DFT results

DD-RSH-CAM predicts that N on O's site in YBO2Se (Cmc21) (site 4a at 0 0.03 0.08) has a (0/1-) charge transition level above the VBM of 0.12 eV and a (0/1-) charge transition level below the CBM of 4.19 eV.
r2SCAN+rVV10 gives Ag2GaBO4 (I-4, No. 82) a ΔE_f of -1.5 eV/atom.
r2SCAN predicts that BaLaAg2 (P21/m, No. 11) has a plasma frequency of 2.52 eV, a Fermi velocity v_F (rms) of 2.92 ×10⁵ m/s, a figure of merit ρ_0λ of 24.5 ×10⁻¹⁶ Ω m², a min. plasma freq. of 2.28 eV, an ω_p,max of 2.87 eV and a resistivity–mean free path product along the best axis of 19.6 ×10⁻¹⁶ Ω m².
HSE06 predicts that Si on B's site in cubic BAs (F-43m) has a μ_spin(q = +1) of 0 μB.